Simulation summary

DFT (r2SCAN) predicts that Ni2AlSi (P63/mmc, no. 194) has a nearest neighbours (Ni–Si) of 2.30 Å and a nearest neighbours (Ni–Al) of 2.52 Å. r2SCAN+rVV10 gives Y4Rh3Bi8 (P-4m2, no. 115) a nearest neighbours (Rh–Bi) of 2.66 Å, a nearest neighbours (Y–Rh) of 3.09 Å and a nearest neighbours (Bi–Bi) of 3.21 Å. DFT (r2SCAN) gives Mg5Ga2Sn2 (Cmce, no. 64) a nearest neighbours (Ga–Ga) of 2.53 Å, a nearest neighbours (Mg–Ga) of 2.70 Å and a nearest neighbours (Mg–Sn) of 2.99 Å. r2SCAN+U predicts that BaAgCoF6 (P1, no. 1) has a nearest neighbours (Co–F) of 1.86 Å, a nearest neighbours (Ag–F) of 2.49 Å and a nearest neighbours (Ba–F) of 2.68 Å. r2SCAN+rVV10 predicts that C16H8Fe3N2O8S2 (P-1, no. 2) has a nearest neighbours (N–H) of 1.02 Å, a nearest neighbours (H–C) of 1.08 Å, a nearest neighbours (C–O) of 1.14 Å, a nearest neighbours (N–C) of 1.35 Å, a nearest neighbours (Fe–C) of 1.75 Å and a nearest neighbours (Fe–S) of 2.24 Å. r2SCAN+rVV10 predicts that C30H28F4N12O6 (P-1, no. 2) has a nearest neighbours (H–O) of 0.99 Å, a nearest neighbours (C–H) of 1.08 Å, a nearest neighbours (C–O) of 1.22 Å, a nearest neighbours (C–N) of 1.32 Å, a nearest neighbours (C–C) of 1.33 Å and a nearest neighbours (C–F) of 1.35 Å. DFT (r2SCAN) predicts that Tm3Os (Pnma, no. 62) has a nearest neighbours (Tm–Os) of 2.69 Å. DFT (r2SCAN) predicts that Ba3In2PaO9 (P-3m1, no. 164) has a nearest neighbours (In–O) of 2.13 Å, a nearest neighbours (Pa–O) of 2.14 Å and a nearest neighbours (Ba–O) of 2.88 Å. r2SCAN+rVV10 gives Ag3VS4 (P-43m) a nearest neighbours (V–S) of 2.24 Å and a nearest neighbours (Ag–S) of 2.47 Å. DFT (r2SCAN) gives CaZn17Al (R3m) a nearest neighbours (Zn–Zn) of 2.52 Å, a nearest neighbours (Zn–Al) of 2.74 Å and a nearest neighbours (Ca–Zn) of 3.10 Å. DFT (r2SCAN) gives Ca6Al7O16F (I-42d, no. 122) a nearest neighbours (Al–O) of 1.73 Å, a nearest neighbours (Ca–F) of 2.29 Å and a nearest neighbours (Ca–O) of 2.33 Å. r2SCAN+rVV10 predicts that Tl2ErYS4 (P2/m, no. 10) has a nearest neighbours (Er–S) of 2.72 Å, a nearest neighbours (Y–S) of 2.74 Å and a nearest neighbours (Tl–S) of 3.20 Å. DFT (r2SCAN) predicts that ordered Ta0.5Nb0.5Fe2 (F-43m, no. 216) has a nearest neighbours (Fe–Fe) of 2.43 Å, a nearest neighbours (Nb–Fe) of 2.85 Å and a nearest neighbours (Ta–Fe) of 2.85 Å. DFT (r2SCAN) predicts that HfMn2Ge2 (I4/mmm) has a nearest neighbours (Ge–Ge) of 2.41 Å, a nearest neighbours (Mn–Ge) of 2.42 Å and a nearest neighbours (Hf–Ge) of 2.91 Å. DFT (r2SCAN) gives ZrTi2Mn (Immm, no. 71) a nearest neighbours (Ti–Mn) of 2.50 Å and a nearest neighbours (Zr–Mn) of 2.79 Å. DFT (r2SCAN) predicts that YMgRhSi2 (C2/m) has a nearest neighbours (Rh–Si) of 2.40 Å, a nearest neighbours (Si–Si) of 2.40 Å, a nearest neighbours (Mg–Si) of 2.79 Å and a nearest neighbours (Y–Si) of 2.86 Å. DFT (r2SCAN) predicts that Fe2RhPt5 (Pbam, no. 55) has a nearest neighbours (Fe–Pt) of 2.70 Å, a nearest neighbours (Fe–Rh) of 2.71 Å and a nearest neighbours (Pt–Pt) of 2.73 Å. DFT (r2SCAN) predicts that Ti4FeZn (P4/mmm) has a nearest neighbours (Ti–Fe) of 2.56 Å and a nearest neighbours (Ti–Zn) of 2.76 Å. r2SCAN+U gives Rb2KPuBr6 (P21/c) a nearest neighbours (Pu–Br) of 2.87 Å, a nearest neighbours (K–Br) of 3.21 Å and a nearest neighbours (Rb–Br) of 3.45 Å. DFT (r2SCAN) predicts that MnPd2 (C2/m, no. 12) has a nearest neighbours (Mn–Pd) of 2.68 Å and a nearest neighbours (Pd–Pd) of 2.73 Å. r2SCAN+U gives V3O3(PO4)2 (P21/c, no. 14) a nearest neighbours (P–O) of 1.51 Å and a nearest neighbours (V–O) of 1.73 Å. DFT (r2SCAN) predicts that Mg2CuSi (Amm2, no. 38) has a nearest neighbours (Cu–Si) of 2.38 Å, a nearest neighbours (Mg–Cu) of 2.76 Å and a nearest neighbours (Mg–Si) of 2.76 Å. DFT (r2SCAN) predicts that BiCm3Sn4O14 (R-3m, no. 166) has a nearest neighbours (Sn–O) of 2.06 Å, a nearest neighbours (Cm–O) of 2.29 Å and a nearest neighbours (Bi–O) of 2.30 Å. r2SCAN+rVV10 gives RbKPu2Cl8 (P2/m, no. 10) a nearest neighbours (Pu–Cl) of 2.65 Å, a nearest neighbours (K–Cl) of 3.06 Å and a nearest neighbours (Rb–Cl) of 3.17 Å. r2SCAN+rVV10 gives Sn4AsSe3 (I4/mmm, no. 139) a nearest neighbours (Sn–As) of 2.88 Å and a nearest neighbours (Sn–Se) of 2.94 Å. DFT (r2SCAN) gives Ta2CoRh5 (Pbam, no. 55) a nearest neighbours (Co–Rh) of 2.65 Å and a nearest neighbours (Ta–Rh) of 2.67 Å. r2SCAN+rVV10 predicts that CaYCuTe3 (P21/m, no. 11) has a nearest neighbours (Cu–Te) of 2.67 Å, a nearest neighbours (Y–Te) of 3.01 Å and a nearest neighbours (Ca–Te) of 3.17 Å. r2SCAN+U predicts that Ti5TaO12 (C2/m, no. 12) has a nearest neighbours (Ti–O) of 1.91 Å and a nearest neighbours (Ta–O) of 1.97 Å. r2SCAN+U gives Sr2GdMoO6 (P21/c, no. 14) a nearest neighbours (Mo–O) of 1.92 Å, a nearest neighbours (Gd–O) of 2.26 Å and a nearest neighbours (Sr–O) of 2.52 Å. DFT (r2SCAN) gives ZrCo4Ga3 (R-3m, no. 166) a nearest neighbours (Co–Ga) of 2.45 Å and a nearest neighbours (Zr–Co) of 2.59 Å. DFT (r2SCAN) predicts that CaMgAuIn (Amm2, no. 38) has a nearest neighbours (Mg–Au) of 2.75 Å, a nearest neighbours (Au–In) of 2.86 Å and a nearest neighbours (Ca–Au) of 2.97 Å. DFT (r2SCAN) gives Sc2Fe3Si5 (P4/mnc) a nearest neighbours (Fe–Si) of 2.27 Å and a nearest neighbours (Sc–Si) of 2.64 Å.